DFT results

compound, space group, functional, remark, result
tetragonal MgPtIn, I4mm, DFT-PBEsol, -, cell volume 106.0 Å³; number of formula units Z 2
monoclinic FeNi2S4, C2/m, DFT-PBEsol, doubtful: it relaxed to a cell whose proportions differ from the given one's by over 8%, cell volume (14 atoms) 185.9 Å³
AlGaAs2, P3m1, PET-MAD-S 1.6 (machine-learned potential), -, cell volume (4 atoms) 91.57 Å³
tetragonal Cs2CaSiTe4, I-42m, r²SCAN+rVV10, -, cell volume (Z = 2) 629.1 Å³
hexagonal Mg3RuRh2Sn3, P-62m, PET-OMat-S (machine-learned potential), -, cell volume 165.1 Å³; number of atoms in the cell 9
DyCoSi, P4/nmm, DFT-PBEsol, -, cell volume (6 atoms) 99.95 Å³; volume per atom 16.66 Å³
K2CuAuO4, Amm2, DFT-PBEsol, -, cell volume (Z = 2) 294.3 Å³
monoclinic VAu, P2/m, DFT (r2SCAN), -, cell volume (Z = 3) 90.80 Å³
dhcp lanthanum, P6_3/mmc, B3LYP, -, cell volume (4 atoms) 162.6 Å³
ZrHf2PtS8, P3m1, rev-vdW-DF2, -, cell volume 255.8 Å³; number of atoms in the cell 12
monoclinic NbW2S6, Cm, r²SCAN+D3(BJ), -, cell volume 328.9 Å³; number of formula units Z 2
TiCuAl, P63/mmc, DFT (LDA), -, cell volume 83.20 Å³; number of formula units Z 2
O-phase Ti2NbAl, -, DFT (r2SCAN), -, cell volume (Z = 4) 268.0 Å³; volume per atom 16.75 Å³
orthorhombic HfNbTi2O8, Cmmm, DFT-PBEsol, -, cell volume 269.5 Å³; number of atoms in the cell 24
monoclinic Ag3Mg2AsO6, C2/m, DFT (r2SCAN), -, cell volume 289.0 Å³; number of formula units Z 2
monoclinic HfScTi2Si4, Pm, PET-OMAD-S (machine-learned potential), -, cell volume (8 atoms) 126.2 Å³
TiAu3, Pmmn, DFT-PBEsol, -, cell volume (8 atoms) 131.8 Å³
TlZn8Co15S32, R-3m, DFT (r2SCAN), -, "cell volume (hexagonal axes, 168 atoms) 2705 Å³; volume per atom 16.10 Å³"
cubic LiRhSc2, Fm-3m, DFT (r2SCAN), -, cell volume (16 atoms) 280.0 Å³
ZnIn2SnO6, Pcca, r²SCAN+rVV10, -, cell volume (80 atoms) 982.4 Å³; volume per atom 12.28 Å³
Rb2AuI, R-3m, DFT (LDA), -, "cell volume (hexagonal axes, 12 atoms) 489.9 Å³"
orthorhombic TaPt2Pd, Pmmn, SevenNet-l3i5 (machine-learned potential), -, cell volume (8 atoms) 126.9 Å³
tetragonal NbAgGa2, P4/mmm, hybrid DFT (HSE06), -, cell volume 64.88 Å³; number of atoms in the cell 4
monoclinic CsNbOBr4, C2, r²SCAN+rVV10, -, cell volume (Z = 2) 412.3 Å³
trigonal LaSiNbO6, P-31c, SevenNet-l3i5 (machine-learned potential), -, cell volume 232.7 Å³; number of formula units Z 2
monoclinic Ba4SrU3O12, C2, r²SCAN+U, -, cell volume 697.6 Å³; number of atoms in the cell 40
monoclinic MgSnAsP, Cc, hybrid DFT (HSE06), -, cell volume 419.8 Å³; number of atoms in the cell 16
orthorhombic TaMoW2, Pmmm, DFT-PBEsol, -, cell volume (Z = 1) 64.09 Å³; volume per atom 16.02 Å³
Zr2Sn2S7Se, Pm, rVV10, -, cell volume 287.9 Å³; number of formula units Z 1
cubic YScAgCu, F-43m, DFT-PBEsol, -, cell volume (16 atoms) 317.8 Å³
cubic indium, Im-3m, DFT-PBE, -, cell volume 55.93 Å³; number of atoms in the cell 2
NaTaSe2, P-6m2, DFT (r2SCAN), -, cell volume 81.24 Å³; number of atoms in the cell 4; volume per atom 20.31 Å³